Simulation summary

Ru2ZnAl3 (P4/mmm, #123) was studied in r2SCAN, where its ΔEf equals -0.6 eV per atom.